Simulation summary

BaAu2ZnGa [I-4m2, tetragonal] by r²SCAN -> orbital-resolved DOS at EF for Ba 5d (eV⁻¹ per Ba atom) 0.55, orbital-resolved DOS at EF for Au 5d (eV⁻¹ per Au atom) 0.076, orbital-resolved DOS at EF for Zn 3d (eV⁻¹ per Zn atom) 0.005, orbital-resolved DOS at EF for Ga 4s (eV⁻¹ per Ga atom) 0.042, orbital-resolved DOS at EF for Ga 4p (eV⁻¹ per Ga atom) 0.82
ScTa6Sn6 [P6/mmm, hexagonal] by r²SCAN -> orbital-resolved DOS at EF for Sc 3d (eV⁻¹ per Sc atom) 0.18, orbital-resolved DOS at EF for Ta 5d (eV⁻¹ per Ta atom) 0.23, orbital-resolved DOS at EF for Sn 5s (eV⁻¹ per Sn atom) 0.009, orbital-resolved DOS at EF for Sn 5p (eV⁻¹ per Sn atom) 0.060
SrCaCuSb2 [Cmc21, orthorhombic] by r²SCAN+rVV10 -> orbital-resolved DOS at EF for Sr 4d (eV⁻¹ per Sr atom) 0.31, orbital-resolved DOS at EF for Ca 3d (eV⁻¹ per Ca atom) 0.21, orbital-resolved DOS at EF for Cu 3d (eV⁻¹ per Cu atom) 0.36, orbital-resolved DOS at EF for Sb 5s (eV⁻¹ per Sb atom) 0.013, orbital-resolved DOS at EF for Sb 5p (eV⁻¹ per Sb atom) 0.83
Ti2NbS6 [C2/m, monoclinic] by r²SCAN+rVV10 -> orbital-resolved DOS at EF for Ti 3d (eV⁻¹ per Ti atom) 0.63, orbital-resolved DOS at EF for Nb 4d (eV⁻¹ per Nb atom) 0.96, orbital-resolved DOS at EF for S 3p (eV⁻¹ per S atom) 0.12